formula & space group & method & cell volume V [Å³] & number of formula units Z \\
\hline
KTl2OsCl8 & P2/m & r2SCAN+rVV10 & 345.6 & 1 \\